DFT results

PtPb3Se3Te (P4/mmm, #123); RPBE; cell volume: 236.9 Å³; number of atoms in the cell: 8